With r2SCAN, we obtain for PuBi₂YO₈ [#12] a calculated band gap of 1.18 eV.